r2SCAN run on Mg3NiRu2Sn3 (space group No. 189) finished: EFG Vzz (Mg) = 1.05 ×10²¹ V/m², Mg quadrupolar asymmetry parameter ηQ = 0.91, absolute value of the nuclear quadrupole coupling constant of magnesium = 5.06 MHz, highest zero-field quadrupole resonance frequency of the Mg nuclei = 1.36 MHz, EFG Vzz (Ni) = 4.70 ×10²¹ V/m², Ni quadrupolar asymmetry parameter ηQ = 0.00
LDA run on Hg2SnSiSb4 (space group No. 82) finished: minimum optical phonon frequency ω_min at the Γ point (imaginary modes negative) = 24.15 cm⁻¹
r²SCAN+rVV10 run on Zr3O(10-11) [R-3c]/Ba2OTe(001) [P4/nmm] interface (remark: this method failed a lab check: work of separation) finished: W_sep = 1.09 J m-2
r²SCAN+rVV10 run on Tl3Au2Br7 (space group I4/mmm) finished: λ at the reflectance dip = 580 nm, reflectivity at the dip = 9 %
r2SCAN run on Cu6TaNbSe8 (space group No. 216), at 300 K finished: upper cut-off frequency enclosing 50% of the integrated spectral thermal conductivity κ(ω) = 26 cm⁻¹, upper cut-off frequency enclosing 90% of the integrated spectral thermal conductivity κ(ω) = 56 cm⁻¹
HSE06 run on La3VO5(OH)3 (space group No. 11) finished: maximum absolute local magnetic moment on V (atomic-sphere integration) = 0.72 μB
r2SCAN run on ScCuAg (space group No. 123) finished: Drude plasma energy ħΩ_p = 4.27 eV, rms electron group velocity at EF = 5.72 ×10⁵ m/s, ρλ = 16.5 ×10⁻¹⁶ Ω m², minimum plasma frequency = 3.43 eV, max. plasma freq. = 4.64 eV, best-axis ρλ = 14.5 ×10⁻¹⁶ Ω m²
r2SCAN run on rammelsbergite (NiAs2) (space group Pnnm) finished: absorption cross section per particle volume (C_abs/V) for a small sphere immersed in water, 400 to 700 nm = 8.9 μm²/μm³, absorption cross section per particle volume (C_abs/V) for a small sphere immersed in water, 700 to 1350 nm = 3.6 μm²/μm³
PBEsol run on ScHfCuGa (space group No. 216), neutral Ga-on-Sc antisite defect (Ga_Sc), 32-atom cell, from the pure elements finished: E_form = 0.73 eV
r2SCAN run on Hf5IrSb2 (space group No. 140), (310) surface finished: surface energy per unit area = 1.50 J m-2
r2SCAN run on CsTcF6 (space group No. 166) finished: convex hull distance ΔE_hull = 0.0 meV/atom, cohesive energy of the solid = 4.15 eV per atom, crystallographic density Dx = 3.86 g/cm³
r2SCAN run on Sr2Pd3Si2 (space group C2/m) finished: lightness in the CIE L*a*b* color space = 72, a* coordinate in CIELAB color space = 2, colour coordinate b* = 5, C* = 6
LDA run on In2Ga2AsSb3 (space group R-3m), -2.25% uniaxial strain along [0001], other dimensions held (remark: doubtful) finished: electronic density of states near the Fermi level (within about 0.2 eV) = 0.582 states/eV per atom
r2SCAN run on Ag3In (space group No. 25) finished: electronic DOS at the Fermi energy = 0.28 per eV per atom
r2SCAN run on ZrCuAu (space group P-6m2) finished: hyperbolic bandwidth = 0.00 eV, avg. Im ε_inter for λ from 800 to 2500 nm = 42
r²SCAN+rVV10 run on BaLa4Se5 (space group No. 12) finished: absorption cross section per particle volume (C_abs/V) for a small sphere immersed in water, 400 to 700 nm = 22 μm²/μm³, absorption cross section per particle volume (C_abs/V) for a small sphere immersed in water, 700 to 1350 nm = 28 μm²/μm³
r2SCAN run on MgZrAu2 (space group P4/mmm) finished: absolute value of the nuclear quadrupole coupling constant of zirconium = 5.51 MHz, highest zero-field quadrupole resonance frequency of the Zr nuclei = 1.65 MHz
r2SCAN run on Sc2AuS (space group No. 63) finished: ⟨q_Bader⟩(Sc) = 1.66 e, ⟨q_Bader⟩(Au) = -1.72 e, ⟨q_Bader⟩(S) = -1.60 e
r2SCAN run on Ba2Au2Ge (space group C2/m) finished: N(EF) including spin-orbit coupling = 0.42 per eV per atom
r2SCAN run on Au3In4 (space group No. 12) finished: 5d orbital population per Au atom (occupied states) = 9.6, Au 5d-band center vs. EF (occupied states) = -5.08 eV, 5s orbital population per In atom (occupied states) = 1.3, In 5s-band center vs. EF (occupied states) = -5.33 eV, 5p orbital population per In atom (occupied states) = 2.0, In 5p-band center vs. EF (occupied states) = -3.48 eV
r2SCAN run on Zr5N2 (space group No. 15), (001) surface, terminated by Zr over Zr and N finished: shift of the outer Zr atoms toward the vacuum, relative to the slab midplane = -0.47 Å
SevenNet-l3i5 (machine-learned potential) run on LaAgO3 (space group Ama2) finished: volume = 15.5 A^3/atom
r2SCAN run on Zr2NiGe2 (space group No. 12) finished: Drude plasma energy ħΩ_p = 2.62 eV, rms electron group velocity at EF = 2.62 ×10⁵ m/s, ρλ = 23.9 ×10⁻¹⁶ Ω m², minimum plasma frequency = 2.50 eV, max. plasma freq. = 2.78 eV, best-axis ρλ = 22.0 ×10⁻¹⁶ Ω m²
r²SCAN shifted to the HSE06 gap run on CmVS3 (space group No. 62) finished: calculated E_onset − Eg = 0.03 eV, absorption threshold for vertical transitions at α = 10 μm⁻¹ = 1.47 eV, direct optical absorption coefficient α at λ = 589 nm = 6.8 per μm, η_max of an ideal 0.5 μm thick solar cell (direct transitions only) = 27.2 %